Simulation summary

Crystal & Symmetry & Method & Remark & M_tot [μB per formula unit] \\
\hline
LiCr2Se4 & P2/m, #10 & r2SCAN & - & 5.17 \\
RhCu2 & Cm, #8 & r2SCAN & - & 0.00 \\
Fe4Ni & R-3m, #166 & PBE & - & 11.08 \\
Al2Si3C4O & Cmc2_1, #36 & r2SCAN+rVV10 & - & 0.00 \\
K2NaCuF6 & Fm-3m & HSE06 & other calculations of this phase find no net moment & 2.0 \\
MnNiCu2 & I-4m2, #119 & LAK & - & 4.37 \\
MgNi9Ge2AsO16 & R-3m, #166 & r2SCAN+U & the magnetic order is undecided & 5.90 \\
Ba2CdI3Br3 & P31m & r2SCAN+rVV10 & - & 0.00 \\
Cs3Sn2Br9 & P-3m1 & r2SCAN+rVV10 & - & 0.00 \\
MgCr2Pd8 & C2/m & r2SCAN & - & 0.00 \\
Na10YSb9Te20 & C2/c & r2SCAN+rVV10 & - & 0.00 \\
Mn2P4O13 & P2_1/c, #14 & r2SCAN+U & - & 0.00 \\
RbNaAl2(CN2)4 & P4_122, #91 & r2SCAN & - & 0.00 \\
BaSrTiO4 & I4mm, #107 & r2SCAN+rVV10 & - & 0.00 \\
Rb2MgCdF6 & P4/mmm, #123 & r2SCAN & - & 0.00 \\
IrSiS & P21/c & r2SCAN+rVV10 & - & 0.00 \\
Mn3WB8 & Fmmm, #69 & HISS & another spin order may be lower & 11.38 \\
MnCo4Al5 & P4/mmm & PBEsol & other calculations of this phase find no net moment & 1.77 \\
Ti2Nb7Cu & R-3m, #166 & r2SCAN & the magnetic order is undecided & 0.00 \\
CuZn3InS5 & C222_1, #20 & r2SCAN & - & 0.00 \\
cubic pyrochlore calcium pyroniobate & - & r2SCAN & - & 0.00 \\
eulytine (bismuth orthosilicate) & - & r2SCAN & - & 0.00 \\
CoNi4 & I4/m & r2SCAN & - & 4.79 \\
MgGaVS3Se & Cm, #8 & HSE06 & another spin order may be lower & 2.00 \\